Simulation summary

Calculations on SrBiCuS3 [P21/m] with r²SCAN yield an electrons per atom (filled shells, Bi 6s) of 2.0, a band centre from the valence band top (filled shells, Bi 6s) of -10.79 eV, an electrons per atom (filled shells, Bi 6p) of 2.1, an electrons per atom (filled shells, Cu 3d) of 9.8, a band centre from the valence band top (filled shells, Cu 3d) of -1.94 eV and an electrons per atom (filled shells, S 3p) of 5.0.
With r²SCAN, we obtain for ScMnPt<sub>6</sub> [P4/mmm, no. 123] a sizes of spin moments (with spin-orbit coupling, Mn) of 4.11 μB and a net spin moment (with spin-orbit coupling) of 4.53 μB per formula unit.